Computed values

At the r2SCAN level, Pt3B2 [R-3c] shows a shortest Pt–B bond length of 2.16 angstrom.

At the r2SCAN+rVV10 level, C14H6Dy2K2O18 [P-1] shows a shortest H–O bond length of 0.98 angstrom, a shortest H–C bond length of 1.09 angstrom, a shortest C–O bond length of 1.25 angstrom, a first-neighbor distance r(C–C) of 1.39 angstrom, a shortest Dy–O bond length of 2.32 angstrom and a shortest K–O bond length of 2.69 angstrom.